{"formula": "Ta2NiIrP2", "sg": "Pmn2_1", "case": "2:2 superlattice", "xc": "PBEsol+DMFT", "electronic specific heat coefficient [mJ/(mol K²)]": 6.540}